According to PET-OMAD-S (machine-learned potential), HfMoN₂ (space group P6̄m2) has a unit-cell volume (Z = 1) of 42.10 Å³ and a volume per atom of 10.53 Å³.
According to r2SCAN, Mo3C2 (space group P-3m1) has a unit-cell volume of 57.95 Å³ and a number of formula units Z of 1.
According to r2SCANh, tetragonal PbTiO3 (space group P4mm) has a unit-cell volume (Z = 1) of 65.85 Å³.
At the r2SCAN+rVV10 level, PrPd₂Hg₆Bi (space group I4/mmm) shows a unit-cell volume of 473.0 Å³, a number of atoms in the cell of 20 and a volume per atom of 23.65 Å³.
According to r2SCAN, rock-salt LuTe (space group Fm3̄m) has a unit-cell volume of 217.3 Å³ and a number of atoms in the cell of 8.
At the r2SCAN+rVV10 level, Na(HF)₂F·H₂O (space group C222₁) shows a unit-cell volume (72 atoms) of 706.3 Å³.
At the PBEsol level, Co (space group Fd3̄m) shows a unit-cell volume of 263.6 Å³ and a number of atoms in the cell of 24.
At the r2SCAN level, Ir₃Zn (space group P6₃/mmc) shows a unit-cell volume of 112.7 Å³ and a number of formula units Z of 2.
According to r2SCAN+U, K₂Mn₃V₈O₁₇ (space group P1) has a unit-cell volume of 372.0 Å³ and a number of formula units Z of 1.
According to HSE06, cubic perovskite BaMoO₃ (space group Pm3̄m) has a unit-cell volume (Z = 1) of 64.69 Å³.
According to HSE06, Ir₂MnAl (space group P4/mmm) has a unit-cell volume of 55.43 Å³ and a number of atoms in the cell of 4.
At the PBEsol level, Cs₅H₄Br (space group C2/m) shows a unit-cell volume of 685.1 Å³ and a number of atoms in the cell of 20.
At the r2SCAN+U level, Sc₁₆W₇O₄₆ (space group C2/m) shows a unit-cell volume of 1620 Å³, a number of formula units Z of 2 and a volume per atom of 11.74 Å³.
At the PET-OMat-S (machine-learned potential) level, InGa₂Sc₃N₆ (space group Amm2) shows a unit-cell volume (24 atoms) of 315.7 Å³.
According to r2SCAN, SrC₂O₄·H₂O (space group P1̄) has a unit-cell volume (Z = 2) of 245.2 Å³ and a volume per atom of 12.26 Å³.
At the SCAN level, WRh (space group P6̄m2) shows a unit-cell volume (Z = 1) of 28.73 Å³.
According to optB88-vdW, α-GaF₃ has a unit-cell volume (hexagonal axes, Z = 6) of 271.5 Å³.
At the SevenNet-0 (machine-learned potential) level, FeIrPtNi (space group P2/m) (remark: not the ground state) shows a unit-cell volume of 53.00 Å³ and a number of atoms in the cell of 4.
According to PBEsol, SrBiAsO₆ (space group P312) has a unit-cell volume (Z = 1) of 128.5 Å³.
At the r2SCAN+rVV10 level, CrPSeS₃ (space group C2/m) shows a unit-cell volume (24 atoms) of 511.7 Å³.
According to HISS, wolframite-type NiWO₄ (remark: not the ground state) has a unit-cell volume (Z = 2) of 126.9 Å³.
According to MACE-MPA-0 (machine-learned potential), MgSiN₂ (space group R3m) has a unit-cell volume (hexagonal axes, 12 atoms) of 133.0 Å³ and a volume per atom of 11.08 Å³.
According to LDA, RhLi₇ (space group Fm3̄m) has a unit-cell volume of 466.2 Å³ and a number of formula units Z of 4.
According to PBEsol, ordered In₀.₅Ga₀.₅N (space group P4̄m2) has a unit-cell volume (4 atoms) of 53.26 Å³ and a volume per atom of 13.32 Å³.